DFT results

Within PBEsol+DMFT, Sc2FeCo3 (R-3m) (+0.8% biaxial strain in the (0001) plane) is found to have a Sommerfeld constant of 48.078 mJ/(mol K²). Within PBEsol+DMFT, YNi2Ga (P6_3/mmc) (-3% biaxial strain in the (0001) plane) is found to have a Sommerfeld constant of 6.132 mJ/(mol K²). a (110)-oriented V3W3N4 surface (P4mm) (4.1 Å film) was studied in PBEsol+DMFT, where its Sommerfeld constant equals 12.79 mJ/(mol K²). ZrVN2 (Pmma) (on the lattice of ZrTiN2) was studied in PBEsol+DMFT, where its Sommerfeld constant equals 16.972 mJ/(mol K²). Within PBEsol+DMFT, Sc4Co3Ga (P4/mmm) is found to have a Sommerfeld constant of 17.728 mJ/(mol K²). Within PBEsol+DMFT, HfV2As (Cmcm) is found to have a Sommerfeld constant of 6.836 mJ/(mol K²). Within PBEsol+DMFT, a (10-10)-oriented Zr2VFe3 surface (P6_3/mmc) (4.3 Å film) is found to have a Sommerfeld constant of 99.18 mJ/(mol K²). W3VS8 (P-6m2) (on the lattice of W3VSe8) was studied in PBEsol+DMFT, where its Sommerfeld constant equals 15.71 mJ/(mol K²).